| compound | space group | theory | result |
|---|---|---|---|
| Sm2UO6 | Immm | r2SCAN | electron density of states mass 11 m_e; effective density of conduction states at 300 K 8.7e+20 per cm³; distance to the next conduction band 0.40 eV; hole mass 1.6 m_e; hole density of states mass 2.7 m_e; effective density of valence states at 300 K 1.1e+20 per cm³ |
| orthorhombic Ac₂MgMnS₅ | Cmc2₁, no. 36 | r2SCAN | electron density of states mass 0.56 m_e; effective density of conduction states at 300 K 1.1e+19 per cm³; distance to the next conduction band of its spin 0.70 eV; hole mass 6.1 m_e; hole density of states mass 4.2 m_e; effective density of valence states at 300 K 2.1e+20 per cm³ |
| tetragonal AgCd₂AlO₄ | I4̄2m, no. 121 | r2SCAN | electron density of states mass 0.23 m_e; effective density of conduction states at 300 K 2.8e+18 per cm³; hole mass 2.4 m_e; hole density of states mass 7.1 m_e; effective density of valence states at 300 K 4.7e+20 per cm³; distance to the next valence band 0.83 eV |
| orthorhombic La₂US₅ | Pnma, no. 62 | r2SCAN | electron density of states mass 0.62 m_e; effective density of conduction states at 300 K 1.2e+19 per cm³; distance to the next conduction band of its spin 0.08 eV; distance to the conduction bottom of the other spin 0.35 eV; hole mass 3.0 m_e; hole density of states mass 1.8 m_e |
| triclinic C₁₄H₁₀BrMnN₂O₃S | P1̄, no. 2 | r2SCAN+rVV10 | electron density of states mass 6.5 m_e; effective density of conduction states at 300 K 4.2e+20 per cm³; distance to the next conduction band 0.06 eV; hole mass 22 m_e; hole density of states mass 14 m_e; effective density of valence states at 300 K 1.3e+21 per cm³ |
| monoclinic K₂NpPu₂S₆ | C2/m, no. 12 | r2SCAN+rVV10 | electron density of states mass 7.4 m_e; effective density of conduction states at 300 K 5.1e+20 per cm³; distance to the next conduction band of its spin 0.04 eV; hole mass 47 m_e; hole density of states mass 19 m_e; effective density of valence states at 300 K 2e+21 per cm³ |
| Rb2AgGdF6 | Fm-3m | r2SCAN | electron density of states mass 0.34 m_e; effective density of conduction states at 300 K 5.1e+18 per cm³; distance to the next conduction band of its spin 0.82 eV; distance to the conduction bottom of the other spin 0.08 eV; hole mass 3.2 m_e; hole density of states mass 13 m_e |
| trigonal CsTlPaBr₆ | P3̄1c, no. 163 | r2SCAN+rVV10 | electron density of states mass 11 m_e; effective density of conduction states at 300 K 9.8e+20 per cm³; distance to the next conduction band of its spin 0.00 eV; distance to the conduction bottom of the other spin 0.36 eV; hole density of states mass 20 m_e; effective density of valence states at 300 K 2.2e+21 per cm³ |
| trigonal PbRuTeO₆ | P312, no. 149 | r2SCAN | electron density of states mass 15 m_e; effective density of conduction states at 300 K 1.4e+21 per cm³; distance to the next conduction band of its spin 0.01 eV; hole mass 2.5 m_e; hole density of states mass 4.9 m_e; effective density of valence states at 300 K 2.7e+20 per cm³ |
| monoclinic YFeCrO₅ | P2₁/c, no. 14 | r2SCAN+U | electron density of states mass 2.2 m_e; effective density of conduction states at 300 K 8.2e+19 per cm³; distance to the next conduction band of its spin 0.09 eV; distance to the conduction bottom of the other spin 1.66 eV; hole mass 1.4 m_e; hole density of states mass 1.1 m_e |
| monoclinic Li₂Ba₂NpS₅ | C2/m, no. 12 | r2SCAN | electron density of states mass 10 m_e; effective density of conduction states at 300 K 8e+20 per cm³; distance to the next conduction band of its spin 0.03 eV; hole mass 5.8 m_e; hole density of states mass 6.0 m_e; effective density of valence states at 300 K 3.7e+20 per cm³ |
| trigonal CaSnTeO₆ | P3̄1c, no. 163 | r2SCAN | electron density of states mass 0.44 m_e; effective density of conduction states at 300 K 7.2e+18 per cm³; distance to the next conduction band 0.87 eV; hole mass 5.1 m_e; hole density of states mass 7.7 m_e; effective density of valence states at 300 K 5.3e+20 per cm³ |
| rhombohedral Rb₃K₄NaBr₈ | R3̄m, no. 166 | r2SCAN+rVV10 | electron density of states mass 0.38 m_e; effective density of conduction states at 300 K 5.9e+18 per cm³; distance to the next conduction band 1.20 eV; hole mass 3.1 m_e; hole density of states mass 5.6 m_e; effective density of valence states at 300 K 3.3e+20 per cm³ |
| monoclinic CuAs₃O₈ | C2/m, no. 12 | r2SCAN | electron density of states mass 1.2 m_e; effective density of conduction states at 300 K 3.3e+19 per cm³; distance to the next conduction band 1.95 eV; hole mass 5.7 m_e; hole density of states mass 13 m_e; effective density of valence states at 300 K 1.1e+21 per cm³ |
| orthorhombic Ag₂BiGaS₄ | Pmn2₁, no. 31 | r2SCAN | electron density of states mass 0.89 m_e; effective density of conduction states at 300 K 2.1e+19 per cm³; distance to the next conduction band 0.04 eV; hole mass 1.0 m_e; hole density of states mass 1.6 m_e; effective density of valence states at 300 K 5e+19 per cm³ |
| monoclinic Sr₃BiGaO₆ | P2₁/c, no. 14 | r2SCAN | electron density of states mass 3.6 m_e; effective density of conduction states at 300 K 1.7e+20 per cm³; distance to the next conduction band 0.00 eV; hole mass 1.5 m_e; hole density of states mass 2.3 m_e; effective density of valence states at 300 K 8.5e+19 per cm³ |
| monoclinic C₁₀H₈N₄O₆V | P2₁, no. 4 | r2SCAN+rVV10 | electron density of states mass 6.2 m_e; effective density of conduction states at 300 K 3.8e+20 per cm³; distance to the next conduction band of its spin 0.00 eV; distance to the conduction bottom of the other spin 0.26 eV; hole density of states mass 17 m_e; effective density of valence states at 300 K 1.7e+21 per cm³ |
| SmCoO₃ perovskite | - | r2SCAN+U | electron density of states mass 3.5 m_e; effective density of conduction states at 300 K 1.7e+20 per cm³; distance to the next conduction band 0.00 eV; hole mass 5.1 m_e; hole density of states mass 11 m_e; effective density of valence states at 300 K 9.4e+20 per cm³ |
| Cs2CuAuI6 | I4/mmm | r2SCAN+rVV10 | electron density of states mass 2.1 m_e; effective density of conduction states at 300 K 7.8e+19 per cm³; distance to the next conduction band 1.94 eV; hole mass 0.36 m_e; hole density of states mass 1.5 m_e; effective density of valence states at 300 K 4.4e+19 per cm³ |
| monoclinic K₃Bi₂ScTe₆ | C2/m, no. 12 | r2SCAN+rVV10 | electron density of states mass 2.5 m_e; effective density of conduction states at 300 K 1e+20 per cm³; distance to the next conduction band 0.11 eV; hole mass 0.74 m_e; hole density of states mass 4.7 m_e; effective density of valence states at 300 K 2.5e+20 per cm³ |
| Rb3KMg2Sn2 | Pm | r2SCAN | electron density of states mass 0.40 m_e; effective density of conduction states at 300 K 6.4e+18 per cm³; distance to the next conduction band 0.05 eV; hole mass 1.3 m_e; hole density of states mass 1.7 m_e; effective density of valence states at 300 K 5.5e+19 per cm³ |
| rhombohedral Mg₃VBr₈ | R3̄m, no. 166 | r2SCAN+U+rVV10 | electron density of states mass 2.2 m_e; effective density of conduction states at 300 K 8.4e+19 per cm³; distance to the next conduction band of its spin 0.13 eV; hole mass 12 m_e; hole density of states mass 7.9 m_e; effective density of valence states at 300 K 5.6e+20 per cm³ |
| orthorhombic BaSO₄ | Cmcm, no. 63 | r2SCAN | electron density of states mass 0.51 m_e; effective density of conduction states at 300 K 9.2e+18 per cm³; distance to the next conduction band 1.36 eV; hole mass 7.3 m_e; hole density of states mass 13 m_e; effective density of valence states at 300 K 1.1e+21 per cm³ |
| monoclinic Tl₂AgVCl₆ | C2/m, no. 12 | r2SCAN+U+rVV10 | electron density of states mass 7.6 m_e; effective density of conduction states at 300 K 5.2e+20 per cm³; distance to the next conduction band of its spin 1.23 eV; hole mass 11 m_e; hole density of states mass 10 m_e; effective density of valence states at 300 K 8.5e+20 per cm³ |